DFT results

## rhombohedral K2Na2ZnAs2 in R-3m
a photodiode's simulation (drift-diffusion, with HSE06's gap and AMSET on r2SCAN's bands) results
photodiode bandwidth: 1.33 GHz
bandwidth-efficiency product: 0.95 GHz
saturation current density: 261.8 A/cm²
quantum efficiency at 630 nm: 71 %